| Compound | Symmetry | Method | Remark | Net magnetic moment [μB/formula unit] |
|---|---|---|---|---|
| TiOF | P41212 | GGA-PBEsol | - | 0.97 |
| Sr3Fe2O7 | Cmcm | r²SCAN | the magnetic order is undecided | 7.89 |
| Cs3 Mn2 O8 V1 | P-3m1 | r²SCAN | another spin order may be lower | 5.99 |
| B2 Ge3 Os6 Sc6 Si1 | P-6 | r²SCAN | - | 0.00 |
| B20 RuSi | - | r2SCANh | - | 0.00 |
| Ge2 I2 Po1 | R-3m | HSE06+D3 | - | 0.00 |
| N1 Nb1 O7 Te1 | C2 | r2SCAN+D4 | - | 0.00 |
| LaCu7O12 | Im-3 | r2SCAN+U | - | 0.00 |